vdW-DF-cx gives MgLaNi2Al2 (P-3m1) a density of electronic states g(E) within roughly 0.2 eV on either side of the Fermi level of 0.665 states/eV per atom. HSE predicts that ordered Ti0.25Hf0.25Zr0.5 (P4/mmm) has a density of electronic states g(E) within roughly 0.2 eV on either side of the Fermi level of 1.212 states/eV per atom and a Fermi-surface average of v_F of 4.241 10⁵ m/s. HISS gives Sc4Sb2BiP (P-3m1) a density of electronic states g(E) within roughly 0.2 eV on either side of the Fermi level of 0.145 states/eV per atom. WC gives Pb3CdSe4 (P4/mmm) (-4.5% strain applied along the [110] axis) a density of electronic states g(E) within roughly 0.2 eV on either side of the Fermi level of 0.047 states/eV per atom. GGA-PBEsol gives ZrGaAl2 (I4/mmm) a density of electronic states g(E) within roughly 0.2 eV on either side of the Fermi level of 0.314 states/eV per atom, a Fermi-surface average of v_F of 6.554 10⁵ m/s, a G_H of 83.82 GPa, an E_VRH of 200.6 GPa, an elastic constant C11 of 194.0 GPa and an elastic constant C12 of 106.8 GPa. GGA-PBEsol gives La4In2O (I4/mmm) a density of electronic states g(E) within roughly 0.2 eV on either side of the Fermi level of 0.871 states/eV per atom, a G_H of 17.60 GPa, an E_VRH of 47.85 GPa, an elastic constant C11 of 108.9 GPa, an elastic constant C12 of 38.45 GPa and an elastic constant C13 of 40.67 GPa. GGA-PBEsol gives YZnAl (P6_3/mmc) (under biaxial strain of -1.2% in the (0001) plane) (remark: doubtful: the average over energy may be far from the value at the Fermi level itself, and can even change the other way) a density of electronic states g(E) within roughly 0.2 eV on either side of the Fermi level of 0.580 states/eV per atom. r²SCAN gives Ca2LaGa6 (P6/mmm) a density of electronic states g(E) within roughly 0.2 eV on either side of the Fermi level of 0.376 states/eV per atom, a G_H of 46.33 GPa, an E_VRH of 110.2 GPa, an elastic constant C11 of 153.2 GPa, an elastic constant C12 of 37.79 GPa and an elastic constant C13 of 19.15 GPa.